DFT results

PET-OMAD-S+D3(BJ) (machine-learned potential) predicts that In2Al3GaTe5Se in Cm has a G_H of 16.78 GPa, a Hill-averaged Young's modulus of 42.30 GPa, a max. Γ phonon freq. (computed cell) of 381.6 1/cm, an excess enthalpy over a mechanical mixture of Cm In2Ga4Te5Se and Cm In2Al4Te5Se of -7.684 meV atom⁻¹ and a Hill-averaged Poisson ratio of 0.260.
r²SCAN gives triclinic ordered Ga0.8Al0.2P0.4As0.6 in P1, #1 a lattice parameter a of 3.949 Å, a b of 5.578 Å and a lattice parameter c of 10.44 Å.
r²SCAN predicts that tetragonal RbZn4P2As in P4/mmm, #123 has a cell volume per atom of 21.3 Å³/atom.
r²SCAN predicts that tetragonal intermetallic La2Rh2Au in P4/mbm, #127 has a calculated band gap of 0.00 eV.
r²SCAN gives Y2IrAl4Ge2 in I4/mmm a relative increase in electrical resistivity with temperature at 300 K of 0.37 % per K, a ρ(77 K) of 4.0 uOhm cm, a 8 nm wire resistivity at 300 K along the best of three axes of 39 uOhm cm, a 300 K current-weighted mean free path of conduction electrons of 11 nm, a Drude relaxation time at 300 K of 17 fs and a κ_el at 300 K from the Wiedemann–Franz relation of 27 W m-1 K-1.
r²SCAN predicts that Pd4InBi in C2/m has a cell volume per atom of 17.7 Å³/atom.
HSE gives interstitial Pd diffusion in Al2O3 (aluminum oxide) (corundum, q=+2, unpaired electrons: 2) (remark: If the spin changes on the way, to 0 unpaired electrons, the barrier in r2SCAN could be as low as 2.42 eV; If the spin changes on the way, to 0 unpaired electrons, the barrier in HSE06 could be as low as 2.41 eV; this method missed its lab check) a migration energy E_m for 3D transport of 2.99 eV.
r2SCAN+U gives monoclinic RbCuFe(PO4)2 in P21/c, #14 an electron density-of-states effective mass of 19 m0, a conduction-band effective DOS at 300 K of 2.1e+21 cm⁻³, a ΔE to next CB (same spin) of 0.00 eV, an effective mass of holes of 14 m0, a DOS effective mass m*_DOS (holes) of 9.3 m0 and a hole effective density of states (Nv) at 300 K of 7.1e+20 cm⁻³.
r²SCAN gives orthorhombic intermetallic Ni3Ir13 in Amm2, #38 a Bader partial charge averaged over Ni sites of 0.34 e and a Bader partial charge averaged over Ir sites of -0.08 e.
PET-OMat-S (machine-learned potential) gives orthorhombic intermetallic Ti3Mo in Amm2, #38 a G_H of 40.53 GPa, a Hill-averaged Young's modulus of 109.9 GPa, a Hill-averaged Poisson ratio of 0.356, a longitudinal sound speed in the polycrystalline material of 5.515 km s⁻¹, a polycrystalline shear wave velocity of 2.611 km s⁻¹ and a Θ_D (elastic) of 342.0 K. Experiment gives Ti0.75Mo0.25 (alloy, bcc (β), Im-3m) a Debye temperature of 320 K (calorimetric, low-temperature specific heat).
GGA-PBEsol gives orthorhombic KScTi2O6 (potassium scandium titanium oxide) in Imm2, #44 a hole eff. mass (directional harmonic avg.) of 0.975 m0.
r²SCAN gives monoclinic LuScGe2O7 in C2, #5 (with the lattice vectors of LaScGe2O7) (remark: without LO-TO splitting) a highest optical phonon frequency at Γ of 887 1/cm.
r²SCAN predicts that SrNiRuB2 in I-4m2 has a spectral position of the reflectivity minimum of 410 nm and a reflectivity at the dip wavelength of 35 %.
r²SCAN gives orthorhombic intermetallic CrPd3Au2 in Cmmm, #65 a Cr-site μ_spin magnitude (incl. SOC) of 3.31 μB.
HSE gives Mg2VO3 in Immm (+1% uniaxial strain along [010]) a lattice parameter a of 2.960 Å, a b of 4.296 Å, a lattice parameter c of 9.028 Å, a ρ_calc of 4.269 g/cc, a ⟨d_NN⟩ of 2.090 Å and a minimum distance from O to its nearest neighbors of 2.070 Å.
HSE gives tetragonal SmBi2O4Cl in P4/mmm, #123 a mean density of states in a window of roughly ±0.2 eV centred on E_F of 0.295 states/eV per atom, a spin polarisation of the electronic states near the Fermi level of 100 % and a maximum site-projected spin moment of 4.978 μB.
r²SCAN predicts that Na4SnS4 in P-421c (remark: signs depend on the cell's orientation) has a linear electro-optic coefficient r41 of -1.31 pm/V and a linear electro-optic coefficient r63 of -1.07 pm/V.
r²SCAN predicts that tetragonal intermetallic Y2HfPt9 in P4/mmm, #123 has an Y-4d N(E_F) per eV per Y atom of 0.14, a Hf-5d N(E_F) per eV per Hf atom of 0.17 and a Pt-5d N(E_F) per eV per Pt atom of 0.56.
r2SCAN+rVV10 predicts that MAX-phase Ti2AlN(10-10)/cubic KCl(100) (remark: this method failed a lab check: work of separation) has a work of separation per unit area of 0.106 J m⁻².
r2SCAN+U gives orthorhombic BaCr2Si2O7 in Pnma, #62 an enthalpy of formation of -2.81 eV per atom.
r2SCAN+rVV10 predicts that a PtSeS/PbI2 heterobilayer has a binding energy between the layers of 10.69 meV/Å², a vertical distance between the layers of 3.551 Å and an interlayer dipole step of 0.118 eV.
r²SCAN predicts that AgCu2RuF8 in P-1 (remark: without LO-TO splitting) has a highest optical phonon frequency at Γ of 518 1/cm.
r2SCAN with HSE06 band edges predicts that F incorporated on the O sublattice (F_O) in monoclinic AlV3O9 (aluminum vanadium oxide) in C2/c, #15 (8f site at (0.17, 0.04, 0.85)) (remark: further charges may be stable) has a number of unpaired electrons in the +1 charge state of 0.00 and a number of unpaired electrons in the 0 charge state of 1.
r²SCAN gives Al2Ga3P4Sb in R3m (remark: doubtful) an electron effective mass m* of 0.15 m0.